Calculated properties

SrLaCuTeS2 (Cmcm) | r2SCAN+rVV10 | EFG V$_{zz}$ (Te): -12.1 ×10²¹ V/m² | EFG asymmetry parameter η at the Te site: 0.14 | EFG V$_{zz}$ (S): 4.84 ×10²¹ V/m² | EFG asymmetry parameter η at the S site: 0.17 | modulus of the sulfur nuclear quadrupole coupling e²Qq/h: 8.12 MHz | highest-frequency S NQR line: 4.08 MHz